Cs₈Cu₁₆ZrV₇Se₃₂ [P1]; r2SCAN+rVV10; cell volume V (64 atoms): 1668 Å³
SiGe [P63/mmc]; r2SCAN+rVV10; unit cell volume: 71.02 Å³; number of formula units Z: 2; volume per atom: 17.76 Å³
Pd₂Co₈Ni [C2/m]; r2SCAN; unit cell volume: 255.5 Å³; number of formula units Z: 2
LaAgO2 [R-3m]; PBE; unit cell volume (hexagonal axes): 240.2 Å³; number of formula units Z: 3
K₂GeI₄ [Fmmm]; PET-MAD-S 1.6+D3(BJ) (machine-learned potential); unit-cell volume (Z = 4): 1178 Å³; volume per atom: 42.08 Å³
BaCaBeN₂ [Cmcm]; LAK; unit-cell volume: 361.3 Å³; number of atoms in the cell: 20
MgPbSe2 [P4/mmm]; r2SCAN; cell volume V: 102.7 Å³; number of atoms in the cell: 4; volume per atom: 25.68 Å³
CoNi₂Cu₂ [I4/mmm]; PET-OMat-S (machine-learned potential); volume of the unit cell: 111.9 Å³; number of formula units Z: 2
ZrSnSe₂Te₂ [P3m1]; LDA; cell volume V: 159.9 Å³; number of atoms in the cell: 6
rock-salt cesium chloride [Fm3̄m]; PET-OMAD-S (machine-learned potential); unit cell volume: 326.9 Å³; number of formula units Z: 4; volume per atom: 40.87 Å³
HfTa₂NbC₃ [R3m]; PBEsol; unit cell volume (hexagonal axes, Z = 3): 262.8 Å³
CaMg₂Ag [Cmcm]; r2SCAN; unit cell volume: 394.9 Å³; number of atoms in the cell: 16
AlAm₃O₅ [I4/mcm]; r2SCAN; unit cell volume (36 atoms): 499.3 Å³
MoPd5Zn4 [P4/mmm]; r2SCAN; unit cell volume: 141.1 Å³; number of formula units Z: 1
NbTe₂Se₂ [C2/c]; r2SCAN+rVV10; unit cell volume (40 atoms): 1125 Å³
CsVF3 [P63/mmc]; r2SCAN+U; conventional cell volume (Z = 2): 183.7 Å³